Simulation summary

With DFT-r2SCAN, we obtain for ZrCu2P2 [P-3m1] a density of 6.04 g/cm³, an energy above competing phases of -93 meV/atom, a cohesive energy of 4.83 eV/atom and a states at Fermi level of 0.113 per eV per atom.
Calculations on BeScSi [I41md] with DFT-r2SCAN yield a density of 3.00 g/cm³, an energy above competing phases of -11 meV/atom and a states at Fermi level of 0.41 per eV per atom.
In experiments on Cu2SnS3 (Cc), the density is 4.708 g/cm³ (monoclinic, single crystal, X-ray density). With DFT-r2SCAN, we obtain for mohite (dicopper tin trisulfide) a density of 4.74 g/cm³, an energy above competing phases of 19 meV/atom and a cohesive energy of 3.74 eV/atom.
With r2SCAN+U, we obtain for OsFeMg2O6 [R3] a density of 6.28 g/cm³ and an energy above competing phases of 16 meV/atom.
With r2SCAN+rVV10, we obtain for AlCuSeS [Pmc21] a density of 4.24 g/cm³, an energy above competing phases of 10 meV/atom and a cohesive energy of 4.26 eV/atom.
Measurements on Na3Sb (hexagonal, P63/mmc) find a density of 2.68 g/cm³ (calculated from X-ray cell). With DFT-PBEsol, we obtain for cubic trisodium antimonide [Fm-3m] a density of 3.069 g/cm³, a mean distance to the nearest neighbour of 3.224 Å, a lattice constant a of 7.446 Å and a mean distance from the Na site to its 8 nearest neighbours of 3.224 Å.
With DFT-r2SCAN, we obtain for TiWB2O8 [I-4] a density of 6.76 g/cm³, an energy above competing phases of 242 meV/atom and a cohesive energy of 6.40 eV/atom.
With r2SCAN+rVV10, we obtain for AuTlSe2 [P21/c] a density of 8.62 g/cm³, an energy above competing phases of 22 meV/atom and a cohesive energy of 3.12 eV/atom.
Experiment gives AuCsO (tetragonal, KAgO type, I-4) a density of 7.21 g/cm³ (X-ray). Calculations on AuCsO [Cmcm] with r2SCAN+rVV10 yield a density of 7.56 g/cm³, an energy above competing phases of 70 meV/atom and a cohesive energy of 3.36 eV/atom.
With DFT-r2SCAN, we obtain for Ba3Ge2C6H3 [R3m] a density of 4.60 g/cm³, an energy above competing phases of 9 meV/atom, a cohesive energy of 5.12 eV/atom and a states at Fermi level of 0.15 per eV per atom.
Experiment gives CsO3Cl (R3m) a density of 3.57 g/cm³ (hexagonal, 298 K) and a = 6.424, c = 8.254 Å. With DFT-r2SCAN, we obtain for CsO3Cl [R3m] a density of 3.699 g/cm³, a mean distance to the nearest neighbour of 1.838 Å, a lattice constant a of 6.416 Å, a lattice constant c of 8.174 Å and a mean distance from the Cs site to its 9 nearest neighbours of 3.259 Å.
With r2SCAN+U, we obtain for ReCrO4 [C2/m] a density of 8.13 g/cm³, an energy above competing phases of 0 meV/atom and a states at Fermi level of 0.08 per eV per atom.
Measurements on PbTiO3 (P4mm) find a density of 7.9 g/cm³ (single crystal). With DFT-r2SCAN, we obtain for macedonite (lead(II) titanate) a density of 7.60 g/cm³, an energy above competing phases of -27 meV/atom and a cohesive energy of 5.75 eV/atom.
Calculations on Y2LaSi [R-3m] with DFT-PBEsol yield a density of 4.97 g/cm³ and a states at Fermi level of 1.03 per eV per atom.
Calculations on CdCS3 [R-3c] with DFT-PBEsol yield a density of 3.740 g/cm³, a mean distance to the nearest neighbour of 1.897 Å, a lattice constant a of 5.990 Å, a lattice constant c of 18.91 Å and a mean distance from the S site to its first shell of neighbours of 1.703 Å.
With DFT-r2SCAN, we obtain for InCuMg [F-43m] a density of 5.62 g/cm³, an energy above competing phases of 39 meV/atom, a cohesive energy of 2.76 eV/atom and a states at Fermi level of 0.38 per eV per atom.
Calculations on Rb2NiFeO4 [I-4] with r2SCAN+U yield a density of 4.39 g/cm³ and an energy above competing phases of 24 meV/atom.
With r2SCAN+rVV10, we obtain for Nd4N3S [Pm-3m] a density of 7.20 g/cm³, an energy above competing phases of 194 meV/atom and a states at Fermi level of 0.16 per eV per atom.
With r2SCAN+rVV10, we obtain for NH4FeS2 [C2/c] a density of 2.25 g/cm³, an energy above competing phases of -32 meV/atom and a cohesive energy of 3.62 eV/atom.
With DFT-r2SCAN, we obtain for WMn2Si [Fm-3m] a density of 11.25 g/cm³, an energy above competing phases of 119 meV/atom, a cohesive energy of 4.91 eV/atom and a states at Fermi level of 0.25 per eV per atom.
With DFT-r2SCAN, we obtain for NaLi2AgSe2 [Ibam] a density of 3.88 g/cm³, an energy above competing phases of 27 meV/atom and a cohesive energy of 3.09 eV/atom.
Calculations on NiMn3Y2 [R-3m] with DFT-r2SCAN yield a density of 5.99 g/cm³, a cohesive energy of 3.90 eV/atom and a states at Fermi level of 0.84 per eV per atom.
With optB86b-vdW, we obtain for AuGeP [R3m] a density of 7.60 g/cm³.
With DFT-PBE, we obtain for silver chromium diselenide (AgCrSe2) [R3m] a density of 6.16 g/cm³, an energy above competing phases of 22 meV/atom and a cohesive energy of 3.33 eV/atom.